First-principles data

When potassium metagallate [P6_3/mmc] is calculated with SevenNet-l3i5 (machine-learned potential), the minimum optical phonon frequency ω_min at the Γ point (imaginary modes negative) is 59.58 1/cm.